DFT results

Crystal	Space group	System	Method	Result	lab value
MoAl2	No. 225	-	PBEsol	volume 18.2 Å³ per atom	-
NaAuIn2	No. 63	-	r2SCAN+rVV10	formation energy -0.36 eV per atom	-
Cs2MnH5F	No. 107	-	revPBE	mean electron effective mass 3.33 electron masses	-
ordered Ga0.8Al0.2N	No. 44	-	HSE06	net magnetic moment 0.00 μB per atom	-
NiCu8Sb3	No. 119	+0.5% uniaxial strain along [001]	PBE	computed band gap 0.00 eV	-
PdOsAs2Se2	No. 4	-	HSE06	computed least direct gap 0.98 eV	-
SrCaMgP2	Cmc21	-	HSE06	net magnetic moment 0.00 μB per atom	-
TlCdF3	No. 160	-	r2SCAN	density 7.21 g/cm³; energy above competing phases 5 meV/atom; cohesive energy 3.41 eV/atom	TlCdF3 (perovskite (cubic), Pm-3m): density 7.309 g/cm³ (298 K, X-ray)
KPbF3	No. 161	-	r2SCAN	formation energy -2.70 eV per atom	-
Cs4UO5	No. 87	-	HSE06	computed least direct gap 3.66 eV	-
Li2TiWO6	No. 7	-	r2SCAN	formation energy -2.65 eV per atom	-
Cs2TlLuF6	No. 225	-	HSE06	computed least direct gap 6.29 eV	-
NdPdSb2	No. 129	-	r2SCAN+rVV10	energy given off on taking up N2 1.15 eV per molecule	-
matlockite-type PbFBr	-	two-dimensional crystal, 1 layer	vdW-DF	cleavage energy 0.32 J/m²	-
VCrPt2	P4/mmm	double counting: fixed, kelvin: 600	PBEsol+DMFT at 600 K with a fixed double counting, paramagnetic	paramagnet's gap by DMFT 0.0 eV; paramagnet's largest lasting local moment along one axis by DMFT 3.1 μB; largest instantaneous local moment along one axis by DMFT 3.48 μB	-
Ni2AgSn	Fm-3m	-	PBEsol	lowest optical phonon at the zone centre (negative if imaginary) 149.0 cm⁻¹	-